* Sc3Mg4Al [Immm]: r2SCAN electrons per atom (filled shells, Sc 3d) 2.1, band centre from the Fermi level (filled shells, Sc 3d) -1.17 eV, electrons per atom (filled shells, Al 3p) 2.8, band centre from the Fermi level (filled shells, Al 3p) -2.18 eV
* C6H12F6N2OSi [P21]: r2SCAN+rVV10 electrons per atom (filled shells, N 2p) 3.9, band centre from the valence band top (filled shells, N 2p) -6.83 eV, electrons per atom (filled shells, H 1s) 0.5, band centre from the valence band top (filled shells, H 1s) -6.07 eV, electrons per atom (filled shells, Si 3p) 0.6, band centre from the valence band top (filled shells, Si 3p) -5.30 eV
* Ba3Au4Sb4 [C2/m]: r2SCAN+rVV10 electrons per atom (filled shells, Sb 5p) 4.1, band centre from the Fermi level (filled shells, Sb 5p) -3.20 eV
* K2LiSrBr5 [Cmc21]: r2SCAN+rVV10 electrons per atom (filled shells, K 3p) 6.0, band centre from the valence band top (filled shells, K 3p) -11.74 eV, electrons per atom (filled shells, Br 4p) 5.8, band centre from the valence band top (filled shells, Br 4p) -1.05 eV